Calculated properties

FLuSe (#62); r2SCAN shifted to the HSE06 gap; onset of direct absorption at 1 per μm: 4.56 eV; calculated onset above band gap: 0.61 eV; onset of direct absorption at 10 per μm: 4.66 eV; direct absorption at 589 nm: 0.00 per μm; efficiency of an ideal solar cell 0.5 μm thick by direct absorption: 0.0 %